DFT results

## monoclinic lithium molybdenum selenide [C2/m]
r2SCAN meta-GGA results
energy of formation: -0.72 eV per atom

## rhombohedral CuFeCl₆ [R3]
r2SCAN+rVV10 results
energy of formation: -0.87 eV per atom